Crystal; Space group; Theory; Unit cell volume (12 atoms) [Å³]
hafnium tin oxide HfSnO₄; Cmmm; HSE06 hybrid DFT; 148.0